Computed values

At the MACE-MPA-0 (machine-learned potential) level, SrCaHf2O6 in P4/mmm shows a unit cell volume of 140.0 Å³ and a number of atoms in the cell of 10.
At the r²SCAN level, AuSbS2 in C2/c, monoclinic shows a conventional cell volume of 876.8 Å³, a number of formula units Z of 8 and a volume per atom of 27.40 Å³.